Computed values

[r²SCAN+rVV10] ErMg(111) [Pm3̄m] on CaMg₂N₂(0001) [P3̄m1] (remark: this method failed a lab check: work of separation): separation work = 1.60 J/m2
[rVV10] V2Pt2Se7Te (P3m1), spins ferromagnetic: net magnetization = 0.20 μB/atom
[DFT-r2SCAN] cubic ScPdAgZn (F4̄3m): orbital-resolved DOS at EF for Sc 3d (eV⁻¹ per Sc atom) = 0.96, orbital-resolved DOS at EF for Pd 4d (eV⁻¹ per Pd atom) = 0.17, orbital-resolved DOS at EF for Ag 4d (eV⁻¹ per Ag atom) = 0.054, orbital-resolved DOS at EF for Zn 3d (eV⁻¹ per Zn atom) = 0.006
[HSE06 + SOC] rhombohedral ordered CdTe₀.₅Se₀.₅ (R3m), holes: Seebeck coefficient at 300 K and a carrier concentration of 1e+18 cm⁻³ = 382 μV K⁻¹, Seebeck coefficient at 300 K and a carrier concentration of 1e+19 cm⁻³ = 199 μV K⁻¹, Seebeck coefficient at 300 K and a carrier concentration of 1e+20 cm⁻³ = 77 μV K⁻¹, Seebeck coefficient at 300 K and a carrier concentration of 1e+21 cm⁻³ = 25 μV K⁻¹
[r²SCAN+rVV10] monoclinic AsTeSe (C2/m): occupied Te 5p band center relative to the valence band maximum = -3.17 eV, per-atom electron population of the occupied Se(4p) states = 4.3, occupied Se 4p band center relative to the valence band maximum = -3.14 eV
[DFT-r2SCAN] cubic lithium bismuthide: elastic tensor component C11 = 41.9 GPa, elastic tensor component C12 = 23.6 GPa, elastic tensor component C44 = 43.8 GPa
[SCAN] TiMo7 (P4/mmm): DOS near EF (about ±0.2 eV) = 0.497 states/eV per atom
[DFT-r2SCAN] hexagonal Hf₃Ir₂Ga₃ (P6̄2m): resistivity–mean free path product along the worst axis = 28.8 ×10⁻¹⁶ Ω m²
[DFT-r2SCAN] cubic ZrMn₄Al (F4̄3m): elastic tensor component C11 = 121 GPa, elastic tensor component C12 = 15.8 GPa, elastic tensor component C44 = 79.0 GPa
[MACE-MPA-0 (machine-learned potential)] CrRh2 (Cmcm), (010) surface, 13.7 Å film: surface energy per unit area = 2.28 J/m2
[r²SCAN+rVV10] Sn3IrS8 (C2/m): average frequency weighted by the Sn partial VDOS = 130 cm⁻¹, average frequency weighted by the Ir partial VDOS = 136 cm⁻¹, average frequency weighted by the S partial VDOS = 262 cm⁻¹
[DFT-r2SCAN] tetragonal CrNi₉Sb₂ (P4/mmm), 121Sb Mössbauer spectrum: isomer shift at Sb nuclei (InSb standard) = 3.06 mm/s, quadrupolar coupling constant at the Sb nucleus = -0.56 mm/s, electric field gradient Vzz at Sb = 1.28 ×10²¹ V/m², EFG asymmetry (Sb) = 0.00